Simulation summary

r2SCAN shifted to the HSE06 gap gives YSiO (R-3m) a refractive index for 589 nm light polarised normal to the c axis of 3.80 and a RI at 589 nm (along c) of 3.18.

r2SCAN+U shifted to the HSE06 gap predicts that CuCoAs2O7 (P1, no. 1) has a refractive index at 589 nm for light polarized at 18° to a of 1.90, a refractive index (589 nm, 41° from c) of 1.97 and a principal refractive index at 589 nm (32° from b) of 2.03.